Cs4Pt (P21/m) by a learned potential, harmonic, on a structure that the potential relaxed and DFT didn't -> edge ratio ν_high/ν_low of the lowest-lying vibrational band gap predicted by an ML potential (1 for a gapless spectrum) 1.28, zero-point energy from a machine-learned potential 8.4 meV atom⁻¹, vibrational entropy at 298 K from a machine-learning potential 341.5 J/(mol K)
Mg4Ga2Bi (I-4m2) by DFT-r2SCAN -> E_above_hull 111 meV atom⁻¹, energy of cohesion 2.23 eV per atom, D(EF) 0.23 per eV per atom, band value of the electronic specific heat coefficient 3.71 mJ/(mol K²), D_calc 4.60 g cm⁻³, SOC-corrected formation energy -0.100 eV per atom
Hf4CoAl (I422) by PBEsol+DMFT -> electronic specific-heat coefficient γ 11.700 mJ/(mol K²)
chalcopyrite In0.5Ga0.5P (I-42d) by DFT-r2SCAN -> CV,m at 50 K 11.8 J/(mol K), CV,m at 100 K 24.2 J/(mol K), CV,m at 200 K 39.0 J/(mol K), CV,m at 298 K 44.2 J/(mol K), CV,m at 600 K 48.4 J/(mol K), CV,m at 1000 K 49.4 J/(mol K)
NiRhPdGa (F-43m), +2% biaxial strain in (001), no Poisson relaxation by PBEsol+DMFT -> electronic specific-heat coefficient γ 33.696 mJ/(mol K²)
Rb2SrZn3F12 (R-3m) by DFT-r2SCAN -> E_above_hull 19 meV atom⁻¹, energy of cohesion 3.72 eV per atom, D(EF) 0.23 per eV per atom, band value of the electronic specific heat coefficient 9.7 mJ/(mol K²), D_calc 4.17 g cm⁻³
nickel monoboride (NiB) (I41/amd) by PET-OMAD-S (machine-learned potential) -> lowest zone-centre optic mode frequency (negative when imaginary) 138.2 cm-1, mean coefficient of linear thermal expansion at T = 300 K 7.521 ×10⁻⁶ K⁻¹, Gruneisen gamma at 300 K 1.555, isobaric heat capacity Cp at T = 300 K 37.42 J/(mol K), S(298.15 K) 34.68 J/(mol K) [observed: NiB (Cmcm): heat capacity 34.63 J/(mol K) (298.15 K), standard entropy 30.1 J/(mol K) (298 K)]
GdSc15O24 (R-3) by a learned potential, quasi-harmonic to first order, at constant pressure, without any electrons' part, on a structure that the potential relaxed and DFT didn't -> Cp at 300 K (MLIP) 756 J/(mol K)